Calculated properties

Calculations on Ta6MnAl [#200] with DFT (r2SCAN) yield a volume of 17.1 Å³/atom.
Calculations on Sc2Pd5Bi3 [#166] with r2SCAN+rVV10 yield a net moment of 0.00 μB/atom.